DFT results

[GGA-PBE] rock-salt LuBi [Fm-3m]: net moment = 0.00 μB/formula unit
[GGA-PBEsol] hexagonal YPdAl: net magnetic moment = 0.00 μB per formula unit
[HSE06 hybrid DFT] Be3AlPSe3 [Pmn21]: total spin moment = 0.00 μB/formula unit
[HSE06 hybrid DFT] CoNi3 [P-6m2] (remark: doubtful: the cells may be in different spin or electronic states, so their differences needn't come from the stated change): total magnetic moment = 4.43 μB per formula unit
[r2SCAN+rVV10] zinc germanium phosphide [R3m]: magnetic moment = 0.00 μB/formula unit
[r2SCAN+rVV10] CuCrSe2 [R3m]: net magnetic moment = 0.00 μB per formula unit
[r2SCAN+rVV10] Sr2BeSb2 [Ibam]: net moment = 0.00 μB per formula unit
[GGA-PBE] Sr2TiRuO6 [P4/mbm]: magnetic moment per formula unit = 1.75 μB
[OFR2] cubic inverse Heusler Mn2IrGa: net magnetic moment = 2.0 μB/formula unit
[r2SCAN meta-GGA] EuRhF6 [P-1]: magnetic moment = 6.0 μB per formula unit
[vdW-DF-cx] palladium(II) disulfate [P21/c]: magnetic moment = 0.00 μB per formula unit
[GGA-PBEsol] ScHf6N [C2/c]: magnetic moment = 0.00 μB/formula unit
[r2SCAN meta-GGA] TlYHgTe3 [Cmcm]: net magnetic moment per formula unit = 0.00 μB
[TPSS] half-Heusler DyPtBi (remark: other calculations of this phase find no net moment): magnetic moment per formula unit = 4.87 μB
[r2SCAN meta-GGA] ScAsTe [P213]: net magnetic moment per formula unit = 0.00 μB
[r2SCAN+U] lanthanum magnesium titanate [P21/c]: magnetic moment = 0.00 μB per formula unit